First-principles data

r²SCAN + SOC run on Sr5Bi2O2 in P4/mmm, holes (remark: The undoped crystal's own electrons and holes change the coefficient by 10 μV/K or more up to 10¹⁸ per cm³ at 600 K and up to 10¹⁹ at 900 K, and the second set's often at heavier doping and lower temperature too. Those values hang on the gap, and on giving electrons and holes the same relaxation time. r2SCAN usually makes a gap too narrow. HSE06 gives these bands a gap of 0.63 eV) finished: absolute Seebeck coefficient S(T = 300 K) at doping level N = 1e+18 cm⁻³ = 295 μV/K, absolute Seebeck coefficient S(T = 300 K) at doping level N = 1e+19 cm⁻³ = 130 μV/K, absolute Seebeck coefficient S(T = 300 K) at doping level N = 1e+20 cm⁻³ = 61 μV/K
r²SCAN with HSE06 band edges run on Sr2MgWO6 in I4/m, Mg vacancy, in the growth that favours it most (remark: further charges may be stable) finished: formation energy (charge +1, Fermi level at VBM) = 2.74 eV, formation energy (charge 0, Fermi level at VBM) = 4.54 eV, formation energy (charge -2, Fermi level at VBM) = 6.20 eV
r²SCAN+rVV10 run on NaBaGaSe3 in #62 finished: me* along b = 0.47 mₑ, electron effective mass me* along the c direction = 0.65 mₑ, electron effective mass along the a axis = 0.84 mₑ
r²SCAN+rVV10 run on Li(110) [Im-3m] on an Ag(111) [Fm-3m] substrate finished: work per unit area to separate the interface into two free surfaces = 1.67 J m-2, shortest interfacial contact distance = 2.52 Å, work function difference (film minus the substrate) = -1.31 eV
r²SCAN+U run on SrBiCoRuO6 in #7 finished: splitting between the top valence band and the next same-spin band = 0.00 eV
hybrid DFT (HSE06) run on amorphous Si2N2O, N vacancy (remark: this method missed its lab check in oxides; a learned potential made the glass; only 2 of 12 sites gave a value) finished: standard deviation of the site distribution of vertical levels for the +1 to +2 transition, referenced to the valence band top = 0.32 eV
r²SCAN + SOC run on Hf4Fe2Al5 in #10 finished: spin contribution to the magnetization = 0.10 T
r²SCAN+rVV10 run on CdPuO2(TeO3)2 in #12 finished: me* along b = 2.9 mₑ
r²SCAN shifted to the HSE06 gap run on CaSe2O5 in #60 finished: static refractive index n(0) = 1.79, ion-clamped dielectric constant = 3.22, n at 589 nm = 1.83, birefringence Δn at long wavelengths = 0.102, Δn at 589 nm = 0.107, V-number = 33
DFT (r2SCAN) run on Hf2Cu2Be15 in R-3m finished: Fermi-level DOS including spin-orbit effects = 0.21 per eV per atom, atomization energy per atom with SOC = 4.28 eV atom⁻¹
DFT (LDA) run on Nb3CrAl2B2 in #156 (remark: doubtful: it includes the strain energy of another functional's geometry) finished: ΔEf = -0.33 eV atom⁻¹
DFT (r2SCAN) run on PtCuAu in #107 finished: ε′(633 nm) = -11, optical dielectric constant (imaginary part, 633 nm) = 19
HSE06 + SOC run on MgOs3B4 in #63 finished: intrinsic σ/τ along the a axis at room temperature = 300 ×10¹⁸ per Ω m s, intrinsic σ/τ along the a axis at 600 K = 300 ×10¹⁸ per Ω m s, intrinsic σ/τ along the a axis at 900 K = 290 ×10¹⁸ per Ω m s, undoped conductivity σ along lattice vector b divided by scattering time τ at room temperature = 71 ×10¹⁸ per Ω m s, undoped conductivity σ along lattice vector b divided by scattering time τ at 600 K = 70 ×10¹⁸ per Ω m s, undoped conductivity σ along lattice vector b divided by scattering time τ at 900 K = 69 ×10¹⁸ per Ω m s
DFT (LDA) run on tetradymite-type Hf2PTe2 finished: theoretical band gap = 0.00 eV
HSE06+D3 run on AlAsSiSe in #156 finished: maximum phonon frequency at Γ (simulation cell) = 506.9 cm^-1
DFT (r2SCAN) run on La5V3O7S6 in #59 finished: minimum vanadium–oxygen bond distance d_min = 1.80 Å, minimum lanthanum–oxygen bond distance d_min = 2.35 Å, minimum vanadium–sulfur bond distance d_min = 2.43 Å
DFT (r2SCAN) run on MgCdSe2 in #160 finished: cell volume per atom = 27.5 Å^3/atom
r²SCAN+U run on NaCrVCl6 in #163 finished: electron DOS effective mass = 13 mₑ, electron effective density of states (Nc) at room temperature = 1.2e+21 cm⁻³, gap to the next-higher conduction band in the same spin channel = 0.00 eV, energy separation to the opposite-spin conduction band minimum = 1.40 eV, effective hole mass = 32 mₑ, mdh* = 21 mₑ
DFT (r2SCAN) run on BiCuO3 in Pnma, (011) surface, ending in half a plane of O over half a plane of Cu, half a plane of O and Bi finished: outward shift δz of outer O atoms with respect to mid-slab = -0.22 Å
DFT (r2SCAN) run on Y8CoIn3 in #186 finished: modulus of rigidity (G) = 32.0 GPa, elastic modulus (E) = 80.2 GPa, Poisson's ratio = 0.25, calculated density = 5.60 g/cc, bulk modulus −V(∂P/∂V) = 53.7 GPa, elastic anisotropy index Aᵁ = 0.30
r²SCAN shifted to the HSE06 gap run on AgCuCdSiSe4 in #82 finished: theoretical offset of the absorption onset above the band gap = 0.04 eV, absorption threshold for vertical transitions at α = 10 μm⁻¹ = 2.64 eV, 589 nm absorption coefficient due to k-conserving transitions = 5.0 per μm, η_max of an ideal 0.5 μm thick solar cell (direct transitions only) = 31.0 %
TASK run on Y2PtSi in Amm2, (010) surface, 5.9 Å film finished: vacuum work function = 3.28 eV
hybrid DFT (HSE06) run on LaBeTiN3 in #11 finished: theoretical Eg^dir = 1.14 eV, theoretical fundamental gap including spin–orbit effects = 1.08 eV
r²SCAN on a learned potential's paths run on CaF2 in #225, Ca_{i} diffusion, ion charge: 2, path: the easiest finished: diffusion energy barrier = 2.46 eV